DFT results

rhombohedral As2O3 (R3m) by HSE06+BSE => refractive index at 589 nm with excitons 2.022; vs observed: As2O3 (phase not stated): refractive index = 1.755 (at 589 nm, cation coordination 3, mean if anisotropic)
Sr4SnSi2GeO12 (P1) by G0W0+BSE => refractive index at 589 nm with excitons 1.748
rhombohedral InCaSI (R3m) by G0W0+BSE => refractive index at 589 nm with excitons 2.615
tetragonal IrCaNaH6 (P4/nmm) by HSE06+BSE => refractive index at 589 nm with excitons 2.127